First-principles data

formula, symmetry, functional, remark, result
Hf2TeO7, P21/c, r2SCAN, -, total magnetic moment 0.00 μB per formula unit
Cr₃Pt₃Au₂, Cmmm, PBEsol+SOC, not the ground state, total spin moment per formula unit 10.84 μB
CdMnS₂, Cm, HSE06, -, total magnetic moment per formula unit 0.00 μB
Ta₄NbB₄, Immm, PBE, -, magnetic moment 0.00 μB/formula unit